First-principles data

Compound; Symmetry; System; Method; Remark; Result
GaSCl; Pnnm; -; HSE06+D3; -; formation energy -1.05 eV per atom
Mn2VO5; Pnma; -; r2SCAN+U; -; lowest optical vibration at Γ 79 cm⁻¹
Th2CAs; R-3m; -; the RPA on formation and cohesion (on r2SCAN's orbitals); -; formation energy by the RPA -0.93 eV per atom
Sn3Si2; R3m; -; N12; -; volume 28.2 Å³ per atom
ScZrN; P-6m2; -; r²SCAN; -; "quadrupole coupling size (N) 0.071 MHz; highest NQR line (N) 0.053 MHz"
Mg3Zn4S5Se2; R3m; -; HSE06; -; calculated smallest direct gap 3.004 eV
anticotunnite cesium selenide (001) surface; -; -; r²SCAN; -; surface energy 0.19 J/m²
K2PtCl3F; Amm2; -; r2SCAN+rVV10 shifted to the HSE06 gap; -; "refractive index at long wavelengths 1.74; electronic permittivity 3.03; refractive index at 589 nm 1.77; birefringence at long wavelengths 0.159; birefringence at 589 nm 0.171; Abbe number 34"
YPSe3S; P-1; at 600 K; r2SCAN+rVV10; -; "lattice thermal conductivity (a) 1.4 W/(m K); lattice thermal conductivity (b) 1.0 W/(m K); lattice thermal conductivity (c) 0.44 W/(m K)"
Sr3B2S6; C2/c; interstitial S, in the growth that favours it most; r2SCAN with HSE06 band edges; further charges may be stable; formation energy with Fermi level in mid gap 0.90 eV
Ag2CdSiSe3S; Cm; -; r²SCAN; -; calculated band gap 0.89 eV
TaCr2; P63/mmc; -; r²SCAN; -; "absorption of a small sphere in water (400 to 700 nm) 7.5 μm²/μm³; absorption of a small sphere in water (700 to 1350 nm) 3.1 μm²/μm³"
LiCr2(PO4)3; Cc; -; HSE06; -; calculated band gap 1.88 eV
Nb3Ru; Fm-3m; -; HSE06; doubtful: it includes the strain energy of another functional's geometry; energy relative to the P4/mmm structure 26.38 meV/atom
C10H4Cl2N2S; P-1; -; r2SCAN+rVV10; -; "electrons per atom (filled shells, C 2p) 2.6; band centre from the valence band top (filled shells, C 2p) -5.51 eV; electrons per atom (filled shells, H 1s) 0.7; band centre from the valence band top (filled shells, H 1s) -6.28 eV; electrons per atom (filled shells, N 2p) 3.4; band centre from the valence band top (filled shells, N 2p) -4.58 eV"
defect chalcopyrite mercury gallium telluride; I-4; -; r2SCAN+rVV10; without LO-TO splitting; highest zone-center phonon frequency 219 cm⁻¹
NiCo3O8; R-3m; -; r2SCAN+U+rVV10; -; barrier to sliding 1.54 meV/Å²
triplite lithium iron fluorosulfate; -; -; r2SCAN+U; -; "largest atomic moment 3.40 μB; magnetisation 0.00 T; lead of parallel spins over the best other order -2 meV per magnetic atom"
Ag2CuAl3; P-3m1; -; PBEsol; doubtful: the cell is unstable against strain in DFT; "elastic constant C11 101.3 GPa; elastic constant C12 117.5 GPa; elastic constant C13 95.37 GPa; elastic constant C33 121.6 GPa; elastic constant C44 -20.03 GPa"
Ca2FeN2; C2/m; Ca 2p core level, reference: calcium, in space group 225; r²SCAN; -; "binding energy from the valence band top 345.08 eV; binding energy shift -1.12 eV; initial state part of the shift -2.44 eV; screening part of the shift 1.32 eV"
Ag3VTe4; P-43m; -; PBEsol; -; "elastic constant C44 6.68 GPa; Poisson's ratio (Hill average) 0.323; longitudinal speed of sound in a polycrystal 2.356 km/s; transverse speed of sound in a polycrystal 1.204 km/s; elastic Debye temperature 128.0 K"
SrZn2In; F-43m; -; HISS; -; lowest optical phonon at the zone centre (negative if imaginary) 74.25 cm⁻¹
titanium trisulfide (TiS3); P21/m; electrons; r2SCAN with spin–orbit coupling; The undoped crystal's own electrons and holes change the coefficient by 10 μV/K or more up to 10¹⁹ per cm³ at 600 K and up to 10¹⁹ at 900 K, and the second set's often at heavier doping and lower temperature too. Those values, of which some even have their sign reversed, hang on the gap, and on giving electrons and holes the same relaxation time. r2SCAN usually makes a gap too narrow. HSE06 gives these bands a gap of 1.08 eV; "Seebeck coefficient at 300 K (doping 1e+18 per cm³) -518 μV/K; Seebeck coefficient at 300 K (doping 1e+19 per cm³) -322 μV/K; Seebeck coefficient at 300 K (doping 1e+20 per cm³) -143 μV/K; Seebeck coefficient at 300 K (doping 1e+21 per cm³) -39 μV/K"
PtSe; P42/m; -; r²SCAN; -; mean longitudinal polar phonon 15 meV
K2Au2SnS4; P-1; nitrogen at the sulfur position (N_{S}), 2i site at (0.28, 0.41, 0.78); r2SCAN+rVV10 with HSE06 band edges; -; "transition level above valence band (+1/0) 0.27 eV; transition level below conduction band (+1/0) 2.39 eV; transition level above valence band (0/-1) 1.51 eV; transition level below conduction band (0/-1) 1.16 eV"
La3Au8Al3; C2/m; -; r²SCAN; -; "reflectance (450 nm) 52 %; reflectance (550 nm) 55 %; reflectance (633 nm) 56 %; reflectance (650 nm) 57 %"
Sr3CaRu2O9; P21/c; Zr substituting for Sr (site 3 of 3), 1 in 12; r²SCAN; not the ground state; "net spin moment of the cell 22 μB; largest spin moment on one atom 1.625 μB"
C2/c MgGeO3 (11-1)/P-6m2 GaSe (0001) interface; -; -; r2SCAN+rVV10; -; "work of separation 0.329 J/m²; shortest distance across 3.15 Å; interface dipole 0.171 eV"
BiTeO4; Cc; -; r2SCAN with spin–orbit coupling; -; "valence spin splitting 7 meV; valence spin splitting coefficient α 0.21 eV Å; conduction spin splitting 0.00 meV; conduction spin splitting coefficient α 0.13 eV Å"
YbAg; Pm-3m; (110) surface, ending in YbAg over YbAg; r²SCAN; -; tensile surface stress averaged over directions 0.4 N/m
Tl2CrSnF6; Pmmn; -; r2SCAN+U; -; net magnetic moment 0.00 μB per atom
non-crystalline In2O3-GeO2-SiO2 (molar ratio 34.2:34.9:30.9); -; -; r2SCAN+rVV10; a learned potential made the glass; "density 5.099 g/cm³; Young's modulus 79.4 GPa; mean coordination of the cations 4.86; mean bond length 1.959 Å; formation energy -2.06 eV/atom"